Computed values

| Formula | Symmetry | Method | Result |
|---|---|---|---|
| CuMgFeF6 | P42nm | r2SCAN+U | ab-plane hole mass 10 m0; effective hole mass along the crystallographic c axis 20 m0 |
| KBaPdH3 | P63/mmc | r2SCAN meta-GGA | ab-plane hole mass 1.0 m0; effective hole mass along the crystallographic c axis 0.90 m0 |
| RbTlUO4 | I4mm | r2SCAN meta-GGA | ab-plane hole mass 3.7 m0; effective hole mass along the crystallographic c axis 1.8 m0 |
| Fr2KNbTe4 | I-42m | r2SCAN+rVV10 | ab-plane hole mass 0.99 m0; effective hole mass along the crystallographic c axis 1.7 m0 |
| Rb3Sc3ZrSe8 | R-3m | r2SCAN+rVV10 | ab-plane hole mass 0.39 m0; effective hole mass along the crystallographic c axis 11 m0 |
| K2BiScSe4 | P2/m | r2SCAN+rVV10 | hole effective mass at 2° from the a axis 0.41 m0; mh* along b 1.5 m0; hole effective mass at 2° from the normal to the ab plane 4.9 m0 |
| Rb2SbB3O8 | P2_1/c | r2SCAN meta-GGA | hole effective mass at 6° from the a axis 9.4 m0; mh* along b 36 m0 |
| Li2Ba2CeO5 | C2/m | r2SCAN meta-GGA | hole eff. mass (14° from bc-plane normal) 1.5 m0; mh* along b 3.0 m0; effective mass of holes at 14° to the c-axis 4.2 m0 |
| Tl2LaAcSe4 | P2/m | r2SCAN+rVV10 | hole effective mass mh* normal to the (001) plane 0.26 m0; mh* along b 0.46 m0; effective hole mass parallel to a 0.47 m0 |
| CdBr | C2/m | r2SCAN+rVV10 | hole effective mass at 9° from the a axis 1.1 m0; mh* along b 2.3 m0; hole effective mass at 9° from the normal to the ab plane 3.8 m0 |
| SrCdPF | P4/nmm | r2SCAN meta-GGA | ab-plane hole mass 0.40 m0 |
| Na2B2O4(OH)4·6H2O | P-1 | r2SCAN+rVV10 | hole mass along an axis tilted 7° from [01−1] 9.6 m0; hole mass along an axis tilted 9° from [101] 22 m0; hole mass along an axis tilted 22° from [1−10] 47 m0 |